r²SCAN gives MnCoGa [I4mm] a unit cell volume (Z = 2) of 76.80 Å³ and a volume per atom of 12.80 Å³. GGA-PBEsol gives Cs2RbInF6 [Fm-3m] a unit cell volume (Z = 4) of 839.8 Å³. r²SCAN predicts that LaRu2SiN [Cmcm] has a unit cell volume of 313.0 Å³, a number of atoms in the cell of 20 and a volume per atom of 15.65 Å³. r2SCAN+rVV10 predicts that Cs2AuCrBr6 [I4/mmm] has a unit cell volume of 610.4 Å³, a number of atoms in the cell of 20 and a volume per atom of 30.52 Å³. GGA-PBEsol predicts that alpha-NaMnO2 [C2/m] has a unit cell volume of 85.36 Å³ and a number of atoms in the cell of 8. GGA-PBEsol gives Sc₅Ag₄Cd [P4/mmm] a unit cell volume of 197.4 Å³, a number of atoms in the cell of 10 and a volume per atom of 19.74 Å³. r²SCAN predicts that SnHg₂Zn₂S₅ [C222₁] has a unit cell volume (40 atoms) of 980.6 Å³. r2SCAN+rVV10 predicts that Na2PbF6 [P-31m] has a unit cell volume (9 atoms) of 125.4 Å³. HSE gives LuSeH [P-6m2] a unit cell volume of 47.03 Å³, a number of formula units Z of 1 and a volume per atom of 15.68 Å³. GFN1-xTB (tight binding) predicts that GeSi₅C₆ [P3m1] has a unit cell volume (Z = 1) of 137.4 Å³ and a volume per atom of 11.45 Å³. r2SCAN+D3(BJ)+SOC predicts that ScZr₂MgN [P4/mmm] has a unit cell volume of 90.27 Å³ and a number of formula units Z of 1. GGA-PBEsol gives Al₄PSb₃ [Cm] a unit cell volume of 431.5 Å³ and a number of formula units Z of 2. r2SCAN+rVV10 gives C₅H₂BrI₂N [Pnma] a unit cell volume (Z = 4) of 788.9 Å³ and a volume per atom of 17.93 Å³. r²SCAN gives ReBeCN [P63mc] a unit cell volume of 72.16 Å³, a number of formula units Z of 2 and a volume per atom of 9.020 Å³. PET-MAD-S 1.6 (machine-learned potential) predicts that Pt₄SiGe₃ [Pm] has a unit cell volume of 129.0 Å³ and a number of formula units Z of 1. HSE predicts that Au₃NiSn₃ [R3̄] has a unit cell volume (hexagonal axes, 42 atoms) of 844.8 Å³.